Computed values

compound, space group, method, remark, magnetic moment [μB/formula unit]
Ba7Sr(O2)8, "I-42m, no. 121", PBE0, -, 0.00
Ba2Be2TiO6, "R-3m, no. 166", DFT-r2SCAN, -, 0.00
PtBe4Al, "P6_3mc, no. 186", DFT-r2SCAN, -, 0.00
AgZn4, "P2_1/m, no. 11", DFT-r2SCAN, -, 0.00
Cs5GeP3, "P-62m, no. 189", DFT-r2SCAN, -, 0.00
Mn3Al2B2, "Cmmm, no. 65", DFT-PBEsol, doubtful; other calculations of this phase find no net moment, 1.1
K2TiO3, "Cmcm, no. 63", DFT-HSE06, -, 0.00
KNa2B3O6, "P-1, no. 2", DFT-r2SCAN, -, 0.00
Li4NiSbO6, "C2, no. 5", r²SCAN+U, -, 0.00
LaCeSi, "I4/mmm, no. 139", DFT-r2SCAN, -, 1.3
Li2O, Fm-3m, HSEsol, -, 0.00
Ra2MgCl6, Fm-3m, r²SCAN+rVV10, -, 0.00
SrPa2O6, "Immm, no. 71", DFT-r2SCAN, -, 0.00
SrBeF4, "Fddd, no. 70", r²SCAN+rVV10, -, 0.00
Ti4Ni9Pd3, "P-3m1, no. 164", DFT-r2SCAN, -, 0.00
Co12[BO(OH)2](OH)23, "P1, no. 1", r²SCAN+U+rVV10, the magnetic order is undecided, 24.00
Cu2PtRuO5, "P1, no. 1", DFT-r2SCAN, -, 0.23
Ag8Au2Te5Br30, "P-1, no. 2", DFT-r2SCAN, -, 0.00
γ′-Ni3Al, Pm-3m, RPBE, -, 0.8
MnRh2Ga, Fm-3m, BEEF-vdW, other calculations of this phase find no net moment, 4.20
NiRhCo2, "R-3m, no. 166", DFT-PBEsol, doubtful; another spin order may be lower, 4.67
AuHgCd, "P3m1, no. 156", r²SCAN+rVV10, -, 0.00
TiRu3B2, Pmm2, DFT-r2SCAN, -, 0.00
Y2CoIr2Au, "C2/m, no. 12", DFT-PBEsol, another spin order may be lower, 1.49